Calculations on Zr₃₀In₅CBi₁₈(0001) surface [P-31m] with DFT (PBEsol) yield a surface energy of 1.16 J/m².
With DFT (r2SCAN), we obtain for Cs₂ThI₆(111) surface [Fm-3m] (6.9 Å thick film) a surface energy of 0.05 J/m².